Simulation summary

[r²SCAN+rVV10 with HSE06 band edges] Fd-3m Ge(110) on Ia-3 La2O3(110): valence offset (film less substrate) = 3.01 eV, conduction offset (film less substrate) = -1.23 eV
[r²SCAN+rVV10] P-4m2 InGaP2(112) [zincblende (110)] on P-4m2 AlInP2(112) [zincblende (110)], fit 2 (remark: not checked against measurements): valence offset (film less substrate) = 0.26 eV, conduction offset (film less substrate) = -0.17 eV
[r²SCAN+rVV10 with HSE06 band edges] CuBSe2(110)/Bi2Te2Se(0001) stack: valence offset (film less substrate) = -0.187 eV, conduction offset (film less substrate) = 1.86 eV
[r²SCAN+rVV10 with HSE06 band edges] PrBr3(10-10)/CaMg2As2(10-11) stack (remark: 4f levels left out): valence offset (film less substrate) = -3.46 eV, conduction offset (film less substrate) = -0.994 eV